Computed values

[MACE-MPA-0 (machine-learned potential)] Y₃PtIn₃Sn₂ in P6̄2m: cell volume V (9 atoms) = 222.8 Å³
[LDA] cubic perovskite NaMoO₃: unit cell volume = 56.43 Å³, number of formula units Z = 1
[HSE06] Al₇GeV₇BO₂₈ in P1: unit-cell volume (44 atoms) = 491.5 Å³
[r2SCAN+rVV10] TlHgGaCl₄ in C2/m: volume of the unit cell (Z = 4) = 946.4 Å³, volume per atom = 33.80 Å³
[PET-MAD-S 1.6 (machine-learned potential)] ScInAl₂N₄ in P3m1: unit cell volume = 101.3 Å³, number of atoms in the cell = 8, volume per atom = 12.66 Å³
[r2SCAN] NiPtIr₆ in P4/nmm: unit cell volume = 225.0 Å³, number of formula units Z = 2, volume per atom = 14.07 Å³
[r2SCAN] MgCdZn₂S₄ in I4̄: volume of the conventional unit cell (16 atoms) = 346.7 Å³, volume per atom = 21.67 Å³
[MACE-MPA-0 (machine-learned potential)] Sr₂ZrHfO₆ in P4/mbm: volume of the unit cell = 283.6 Å³, number of formula units Z = 2
[PBE] Zr₃CN in R3̄: conventional cell volume (hexagonal axes) = 452.0 Å³, number of atoms in the cell = 30
[PBEsol] BaRhZn₂ in R3m: volume of the conventional unit cell (hexagonal axes) = 273.9 Å³, number of atoms in the cell = 12
[LDA] Hf₇Ru in I4/mmm: volume of the unit cell = 309.9 Å³, number of formula units Z = 2
[r2SCAN] RaPdP in P21/c: unit cell volume = 318.6 Å³, number of formula units Z = 4, volume per atom = 26.55 Å³
[r2SCAN] La₂TiIrO₆ in P2₁/c: unit-cell volume (20 atoms) = 252.4 Å³
[vdW-DF] As₄SeS in P3̄m1: unit cell volume = 304.4 Å³, number of formula units Z = 2, volume per atom = 25.36 Å³
[r2SCAN] PrRh2Si2 in I4/mmm: unit-cell volume = 170.6 Å³, number of atoms in the cell = 10
[r2SCAN] Li₂SiN₂ in P3̄m1: conventional cell volume (Z = 1) = 39.35 Å³, volume per atom = 7.870 Å³
[r2SCAN] La3Pd4Sb4 in Immm: unit cell volume (Z = 2) = 542.5 Å³
[PBEsol] Ba2FePtO6 in Fm-3m: conventional cell volume = 507.3 Å³, number of formula units Z = 4
[HSE06] TlBiF₆ in Fm3̄m: unit cell volume (Z = 4) = 876.5 Å³
[r2SCAN] Mg₆B₁₄O₂₅(PO₄)Cl in F23: conventional cell volume = 1836 Å³, number of formula units Z = 4, volume per atom = 9.000 Å³
[PBEsol] Cu₂InCoSe₄ in I4̄2m: unit cell volume = 344.8 Å³, number of formula units Z = 2
[PET-MAD-S 1.6 (machine-learned potential)] La₄Ru₄Si₃Ge in I4mm: cell volume = 520.0 Å³, number of formula units Z = 2
[r2SCAN+rVV10] NbFe₂ in P6₂22: volume of the conventional unit cell = 126.1 Å³, number of formula units Z = 3
[r2SCAN] Li₃BaCaPN₄ in P2₁: unit cell volume = 263.8 Å³, number of formula units Z = 2
[PBEsol] Rb₂Tl₈S₅ in I422: unit cell volume = 882.3 Å³, number of formula units Z = 2
[r2SCAN] MgIn₂Si₂O₈ in P2₁/c: volume of the unit cell = 315.4 Å³, number of formula units Z = 2
[r2SCAN] La₂YGaC in P4/mmm: unit-cell volume = 131.9 Å³, number of formula units Z = 1, volume per atom = 26.38 Å³
[r2SCAN] Sc₅ZnGa in R3m: volume of the unit cell (hexagonal axes) = 438.9 Å³, number of atoms in the cell = 21
[HSEsol] ReMoB₂ in Amm2: volume of the conventional unit cell (Z = 2) = 78.94 Å³, volume per atom = 9.867 Å³
[r2SCAN] Y₄O₄S₃ in Amm2: cell volume V (22 atoms) = 372.0 Å³
[SevenNet-l3i5+D3(BJ) (machine-learned potential)] KScZr₂O₆ in Amm2: cell volume V (20 atoms) = 286.7 Å³, volume per atom = 14.33 Å³
[r2SCAN+U] Ba₅LaNi₂O₁₀ in Fmm2: cell volume = 1187 Å³, number of formula units Z = 4, volume per atom = 16.49 Å³